First-principles data

## rock-salt LaS (space group Fm-3m)
vdW-DF-cx results
remark: the same as its TO mode, since it is a metal in this method
wavenumber of the LO mode at the zone centre: 270 cm⁻¹